VTa8 (I4/mmm), on the lattice of VMo8 / PBEsol+DMFT / electronic specific-heat coefficient γ: 24.651 mJ/(mol K²)
Sn2NiCo6Si2 (P3m1, #156) / PBEsol+DMFT / electronic specific-heat coefficient γ: 59.41 mJ/(mol K²)
β-molybdenum(IV) telluride (MoTe2) / PBEsol+DMFT / electronic specific-heat coefficient γ: 2.706 mJ/(mol K²)
NiFe3 (P6_3/mmc, #194), at 8 GPa / PBEsol+DMFT / electronic specific-heat coefficient γ: 38.732 mJ/(mol K²)
PdTa3 (Pm-3n, #223) / PBEsol+DMFT / electronic specific-heat coefficient γ: 7.860 mJ/(mol K²)
ZnCo3Mn5V3 (P3m1, #156), on the lattice of Nb3Mn5Co3Zn / PBEsol+DMFT / electronic specific-heat coefficient γ: 66.95 mJ/(mol K²)
CuRu, (11-20) film, about 8 Å thick, with Ir for the outermost Ru / PBEsol+DMFT (remark: doubtful: differences from other cells or methods may come from unequal k-meshes, smearings or other settings) / electronic specific-heat coefficient γ: 7.642 mJ/(mol K²)
GaPdRhNi (F-43m, #216) / PBEsol+DMFT / electronic specific-heat coefficient γ: 33.088 mJ/(mol K²)
Co2Ir2Ru (P-3m1, #164) / PBEsol+DMFT / electronic specific-heat coefficient γ: 44.350 mJ/(mol K²)
Zr2HfTi (P4/mmm, #123), on the lattice of ScHfZr2 / PBEsol+DMFT / electronic specific-heat coefficient γ: 17.308 mJ/(mol K²)
VS2 (vanadium(IV) sulfide) (Fmm2, #42) / PBEsol+DMFT / electronic specific-heat coefficient γ: 11.265 mJ/(mol K²)
BiRhSr(100) surface (P2_1/m, #11), 10.9 Å film / PBEsol+DMFT / electronic specific-heat coefficient γ: 5.322 mJ/(mol K²)
Ni3S (Cmcm, #63) / PBEsol+DMFT / electronic specific-heat coefficient γ: 12.628 mJ/(mol K²)
Co2S (Cmcm), +4.5% shear strain between [001] and [100] / PBEsol+DMFT / electronic specific-heat coefficient γ: 9.564 mJ/(mol K²)
perovskite TiGdO3(001) surface, 8.0 Å film / PBEsol+DMFT / electronic specific-heat coefficient γ: 18.305 mJ/(mol K²)
TiLaP2 (R-3m, #166) / PBEsol+DMFT / electronic specific-heat coefficient γ: 6.204 mJ/(mol K²)